Computed values

We ran PBE on ScFeH7 [R3m] and found that its net magnetic moment is 0.00 μB/formula unit.